- Rh₄Pd₃(0001) (R-3m): DFT-r2SCAN adsorption energy of the undissociated H₂ molecule with the r²SCAN meta-GGA -0.19 eV